DFT results

r2SCAN+rVV10 run on BaHfN2 (001) deposited on InSe (0001) [P-6m2] finished: work of separation = 0.43 J/m², minimum distance across the interface d_min = 3.39 angstrom